Simulation summary

tetragonal O4 Pt1 Sn1 in #109, temperature: 300, mass of: Sn, mass: 195.1 by Boltzmann equation in r2SCAN, with Sn's mass set to 195.1 → directionally averaged κ_L at 300 K from the r2SCAN phonon BTE with one element's mass altered 17.99 W/(m·K), phonon thermal conductivity κ_ph in the highest-κ direction at 300 K, from the Boltzmann equation with r2SCAN and a modified mass for one element 22.41 W/(m·K), smallest principal component of the lattice thermal conductivity tensor at 300 K from the Boltzmann transport equation with r²SCAN and a modified mass for one element 15.78 W/(m·K), ratio of maximum to minimum directional lattice thermal conductivity at 300 K from the Boltzmann transport equation with r2SCAN and an altered atomic mass for one element 1.42, mean phonon thermal conductivity of the isotopically pure crystal at 300 K from the Boltzmann transport equation in r2SCAN, with the mass of one element altered 18.48 W/(m·K), average frequency-normalised phonon broadening at 300 K from Boltzmann transport in r2SCAN with a modified mass for one element 0.87 %
monoclinic Cu2 Ge1 Hg1 S2 Se2 in #5, temperature: 300, mass of: Hg, mass: 112.4 by Boltzmann equation in r2SCAN, with Hg's mass set to 112.4 (remark: without scattering by electrons) → directionally averaged κ_L at 300 K from the r2SCAN phonon BTE with one element's mass altered 1.88 W/(m·K), phonon thermal conductivity κ_ph in the highest-κ direction at 300 K, from the Boltzmann equation with r2SCAN and a modified mass for one element 2.19 W/(m·K), smallest principal component of the lattice thermal conductivity tensor at 300 K from the Boltzmann transport equation with r²SCAN and a modified mass for one element 1.66 W/(m·K), ratio of maximum to minimum directional lattice thermal conductivity at 300 K from the Boltzmann transport equation with r2SCAN and an altered atomic mass for one element 1.32, mean phonon thermal conductivity of the isotopically pure crystal at 300 K from the Boltzmann transport equation in r2SCAN, with the mass of one element altered 1.89 W/(m·K), κ_L along a at 300 K (BTE, r2SCAN, one element's mass modified) 1.81 W/(m·K)
rocksalt BaPo, temperature: 300, mass of: Po, mass: 90.0 by Boltzmann equation in r2SCAN, with Po's mass set to 90 → directionally averaged κ_L at 300 K from the r2SCAN phonon BTE with one element's mass altered 6.64 W/(m·K), phonon thermal conductivity κ_ph in the highest-κ direction at 300 K, from the Boltzmann equation with r2SCAN and a modified mass for one element 6.64 W/(m·K), smallest principal component of the lattice thermal conductivity tensor at 300 K from the Boltzmann transport equation with r²SCAN and a modified mass for one element 6.64 W/(m·K), ratio of maximum to minimum directional lattice thermal conductivity at 300 K from the Boltzmann transport equation with r2SCAN and an altered atomic mass for one element 1.00, mean phonon thermal conductivity of the isotopically pure crystal at 300 K from the Boltzmann transport equation in r2SCAN, with the mass of one element altered 6.68 W/(m·K), average frequency-normalised phonon broadening at 300 K from Boltzmann transport in r2SCAN with a modified mass for one element 1.06 %